First-principles data

Compound; Theory; Remark; Effective work function [eV]
a-HfO2/crystalline Mo3NbN4 interface; r²SCAN; "a learned potential made the glass; this method failed its lab check"; 4.050
a-HfSiO4/largely disordered Tl interface, interfacial oxygen 7 nm⁻²; r²SCAN; "a learned potential made the glass; this method failed its lab check"; 4.860
Sb3Mo on amorphous HfSiO4; r²SCAN; "a learned potential made the glass; this method failed a lab check: effective work function on HfO₂"; 4.46
a-ZrO2/crystalline Pt interface, interfacial oxygen 7 nm⁻²; r²SCAN; "a learned potential made the glass; this method failed its lab check"; 6.584
a-Al2O3/crystalline WN interface; r²SCAN; "a learned potential made the glass; this method failed its lab check"; 4.603
crystalline PtW on amorphous HfO2 with 2 O/nm² between them; r²SCAN; "a learned potential made the glass; this method failed its lab check"; 4.663
a-HfO2/NiPt interface; r²SCAN; "a learned potential made the glass; this method failed a lab check: effective work function on HfO₂"; 4.82